Simulation summary

When monoclinic BSeBr (No. 14) is calculated with r2SCAN+D4, the magnetic moment is 0.00 Bohr magnetons per atom.
We ran r2SCANh on orthorhombic HgZr₂O₄F₂ (No. 44) and found that its magnetic moment is 0.00 Bohr magnetons per atom.
We ran vdW-DF-cx on SrPbS2 (R-3m) and found that its magnetic moment is 0.00 Bohr magnetons per atom.
When rhombohedral Mn₂Be₃Ga (No. 166) is calculated with DFT-r2SCAN, the magnetic moment is 0.00 Bohr magnetons per atom.
We ran DFT-r2SCAN on orthorhombic UMnC₂ (No. 62) and found that its magnetic moment is 0.00 Bohr magnetons per atom.
We ran DFT-r2SCAN on cubic SrCaAuSb (No. 216) and found that its magnetic moment is 0.00 Bohr magnetons per atom.
When monoclinic Bi₂O₂(C₄O₄) (No. 12) is calculated with r2SCAN+rVV10, the magnetic moment is 0.00 Bohr magnetons per atom.
We ran DFT-r2SCAN on RbZnP (P63/mmc) and found that its magnetic moment is 0.00 Bohr magnetons per atom.